DFT results

Within r²SCAN+rVV10, SnCl3 in P312, No. 149 is found to have a total magnetic moment per atom of 0.00 μ_B/atom.

Within r²SCAN+U, Ba6Ni2O9 in R-3, No. 148 is found to have a total magnetic moment per atom of 0.00 μ_B/atom.

CuNpO4 in P21/c, No. 14 was studied in DFT (r2SCAN), where its total magnetic moment per atom equals 0.00 μ_B/atom.

Within DFT (r2SCAN), monoclinic RuP4 is found to have a total magnetic moment per atom of 0.00 μ_B/atom.

Mg2ScOsO6 in C2/m was studied in DFT (r2SCAN), where its total magnetic moment per atom equals 0.00 μ_B/atom.

Th2PaPt4 in I-42d, No. 122 was studied in DFT (PBE), where its total magnetic moment per atom equals 0.00 μ_B/atom.

AuCu3-type LaPb3 was studied in DFT (r2SCAN), where its total magnetic moment per atom equals 0.00 μ_B/atom.

Within DFT (r2SCAN), NaTlS2 in I41/amd, No. 141 is found to have a total magnetic moment per atom of 0.00 μ_B/atom.

Within DFT (r2SCAN), KCl3·2H2O in P-1, No. 2 is found to have a total magnetic moment per atom of 0.00 μ_B/atom.

SrNbVO6 in Cm was studied in DFT (r2SCAN), where its total magnetic moment per atom equals 0.00 μ_B/atom.

Within DFT (r2SCAN), W4CoNiB4 in Pmmm, No. 47 is found to have a total magnetic moment per atom of 0.00 μ_B/atom.

Ta4CoRu3 in Im-3m, No. 229 was studied in DFT (r2SCAN), where its total magnetic moment per atom equals 0.39 μ_B/atom.

Mg2PdPt4Zn3 in Pmmm, No. 47 was studied in DFT (PBEsol), where its total magnetic moment per atom equals 0.00 μ_B/atom.

Within DFT (r2SCAN), Dy2GaGe2 in Immm (remark: 4f moments left out) is found to have a total magnetic moment per atom of 0.00 μ_B/atom.

Within r²SCAN+rVV10, Hg3SO4 in P2/c is found to have a total magnetic moment per atom of 0.00 μ_B/atom.

MnGe2F6 in Ibam, No. 72 was studied in r²SCAN+U, where its total magnetic moment per atom equals 0.00 μ_B/atom.

Au(IO3)2 in P21/c, No. 14 was studied in DFT (r2SCAN), where its total magnetic moment per atom equals 0.00 μ_B/atom.

Within DFT (r2SCAN), YbRu2Si2 in I4/mmm, No. 139 is found to have a total magnetic moment per atom of 0.00 μ_B/atom.

Within HSE06+D3, PBr5 in Pbcm, No. 57 is found to have a total magnetic moment per atom of 0.00 μ_B/atom.

Within DFT (r2SCAN), B2 RuGa is found to have a total magnetic moment per atom of 0.00 μ_B/atom.

Within DFT (r2SCAN), ThTaON2 in Pnma is found to have a total magnetic moment per atom of 0.00 μ_B/atom.

Within DFT (r2SCAN), NaBaTaReO6 in F-43m is found to have a total magnetic moment per atom of 0.00 μ_B/atom.

Within DFT (r2SCAN), KLuF4 in Cmcm is found to have a total magnetic moment per atom of 0.00 μ_B/atom.

Sc6IrAlSn in P-6 was studied in DFT (r2SCAN), where its total magnetic moment per atom equals 0.26 μ_B/atom.